{"formula": "BaCr2O8Tl2", "sg": "R-3m, rhombohedral", "case": "neutral V_Tl defect, 26-atom supercell", "xc": "DFT-r2SCAN", "mean outward shift of the defect site's first shell of neighbours [Å]": -0.080, "largest shift of a host atom [Å]": 0.321}
{"formula": "Sn5Ge2Si3", "sg": "Imm2", "case": "neutral Ge vacancy (site 1 of 2), 30-atom cell", "xc": "DFT-r2SCAN", "mean outward shift of the defect site's first shell of neighbours [Å]": -0.547, "largest shift of a host atom [Å]": 2.456}
{"formula": "CaIrSn", "sg": "P31m, trigonal", "case": "neutral V_Ir defect (next to 6 Ca and 3 Sn), 27-atom supercell", "xc": "DFT-r2SCAN", "mean outward shift of the defect site's first shell of neighbours [Å]": 0.043, "largest shift of a host atom [Å]": 0.085}
{"formula": "AlAsGaSb", "sg": "P-4m2, tetragonal", "case": "neutral Sb_Al defect (next to 4 As), 32-atom supercell", "xc": "DFT-r2SCAN", "mean outward shift of the defect site's first shell of neighbours [Å]": 0.241, "largest shift of a host atom [Å]": 0.241}
{"formula": "BaLa4", "sg": "I4/mmm, tetragonal", "case": "neutral Ba_La defect (next to 12 La), 25-atom supercell", "xc": "DFT-r2SCAN", "mean outward shift of the defect site's first shell of neighbours [Å]": 0.122, "largest shift of a host atom [Å]": 0.167}
{"formula": "Zr4AlGe7", "sg": "C2", "case": "neutral Ge vacancy (site 1 of 5), 48-atom cell", "xc": "DFT-r2SCAN", "mean outward shift of the defect site's first shell of neighbours [Å]": 0.016, "largest shift of a host atom [Å]": 0.193}
{"formula": "CrMg6NiO8", "sg": "P4/mmm, tetragonal", "case": "neutral V_Mg defect (site 1 of 3), 32-atom supercell", "xc": "DFT-r2SCAN", "mean outward shift of the defect site's first shell of neighbours [Å]": 0.122, "largest shift of a host atom [Å]": 0.150}
{"formula": "CrPt9Sc2", "sg": "P4/mmm, tetragonal", "case": "neutral V_Pt defect (site 1 of 4), 24-atom supercell", "xc": "DFT-r2SCAN", "mean outward shift of the defect site's first shell of neighbours [Å]": -0.045, "largest shift of a host atom [Å]": 0.074}
{"formula": "Cu11YZn", "sg": "P-1, triclinic", "case": "neutral V_Cu defect (next to 10 Cu), 26-atom supercell", "xc": "DFT-r2SCAN", "mean outward shift of the defect site's first shell of neighbours [Å]": -0.044, "largest shift of a host atom [Å]": 0.111}
{"formula": "InPd4Sr", "sg": "F-43m, cubic", "case": "neutral Pd_Sr defect, 24-atom supercell", "xc": "DFT-r2SCAN", "mean outward shift of the defect site's first shell of neighbours [Å]": -0.146, "largest shift of a host atom [Å]": 0.518}
{"formula": "MoN3Ta2", "sg": "Pmc21, orthorhombic", "case": "neutral V_N defect (next to 5 Ta), 24-atom supercell", "xc": "DFT-r2SCAN", "mean outward shift of the defect site's first shell of neighbours [Å]": -0.034, "largest shift of a host atom [Å]": 0.179}
{"formula": "famatinite-type Ga3InP4", "case": "neutral P_Ga defect (site 1 of 2), 32-atom supercell", "xc": "DFT-r2SCAN", "mean outward shift of the defect site's first shell of neighbours [Å]": 0.003, "largest shift of a host atom [Å]": 0.042}
{"formula": "AlGa5InSb7", "sg": "Cm, monoclinic", "case": "neutral V_Sb defect (site 6 of 7), 28-atom supercell", "xc": "DFT-r2SCAN", "mean outward shift of the defect site's first shell of neighbours [Å]": -0.379, "largest shift of a host atom [Å]": 1.140}
{"formula": "Au3Cu7Ga4", "sg": "P-1, triclinic", "case": "neutral V_Ga defect (next to 3 Au and 7 Cu), 28-atom supercell", "xc": "DFT-r2SCAN", "mean outward shift of the defect site's first shell of neighbours [Å]": -0.094, "largest shift of a host atom [Å]": 0.724}
{"formula": "Co11Pd3Ni2", "sg": "Pm", "case": "neutral Co vacancy (site 11 of 11), 32-atom cell", "xc": "DFT-r2SCAN", "mean outward shift of the defect site's first shell of neighbours [Å]": -0.025, "largest shift of a host atom [Å]": 0.046}
{"formula": "aluminium", "sg": "P31m, trigonal", "case": "neutral V_Al defect (site 1 of 4), 54-atom supercell", "xc": "DFT-PBEsol", "mean outward shift of the defect site's first shell of neighbours [Å]": -0.096, "largest shift of a host atom [Å]": 0.195}
{"formula": "Mg3MnN3", "sg": "P3, trigonal", "case": "neutral V_Mn defect, 42-atom supercell", "xc": "DFT-PBEsol", "remark": "doubtful", "mean outward shift of the defect site's first shell of neighbours [Å]": 0.231, "largest shift of a host atom [Å]": 0.945}
{"formula": "SrRhCoO6", "sg": "P312", "case": "neutral O vacancy, 27-atom cell", "xc": "DFT-r2SCAN", "mean outward shift of the defect site's first shell of neighbours [Å]": 0.143, "largest shift of a host atom [Å]": 0.299}
{"formula": "FeO6Sn2Zn", "sg": "R3, rhombohedral", "case": "neutral V_O defect (site 1 of 2), 40-atom supercell", "xc": "DFT-r2SCAN", "mean outward shift of the defect site's first shell of neighbours [Å]": 0.026, "largest shift of a host atom [Å]": 0.260}
{"formula": "F3Na3O3W", "sg": "R3, rhombohedral", "case": "neutral W_Na defect (site 3 of 3), 30-atom supercell", "xc": "DFT-r2SCAN", "mean outward shift of the defect site's first shell of neighbours [Å]": -0.250, "largest shift of a host atom [Å]": 1.010}
{"formula": "CoFeGa2", "sg": "P4/mmm, tetragonal", "case": "neutral V_Ga defect, 32-atom supercell", "xc": "DFT-r2SCAN", "mean outward shift of the defect site's first shell of neighbours [Å]": -0.197, "largest shift of a host atom [Å]": 0.402}
{"formula": "calcium metaniobate", "sg": "C2/m, monoclinic", "case": "neutral V_Ca defect, 36-atom supercell", "xc": "DFT-PBEsol", "mean outward shift of the defect site's first shell of neighbours [Å]": 0.197, "largest shift of a host atom [Å]": 0.283}
{"formula": "F5H2K2MnO", "sg": "P21/m, monoclinic", "case": "neutral V_O defect, 44-atom supercell", "xc": "DFT-PBEsol", "remark": "not the ground state", "mean outward shift of the defect site's first shell of neighbours [Å]": -0.583, "largest shift of a host atom [Å]": 0.617}
{"formula": "Ag15In4Sb", "sg": "P4/mmm", "case": "neutral In vacancy (site 2 of 2), 40-atom cell", "xc": "DFT-r2SCAN", "mean outward shift of the defect site's first shell of neighbours [Å]": -0.050, "largest shift of a host atom [Å]": 0.090}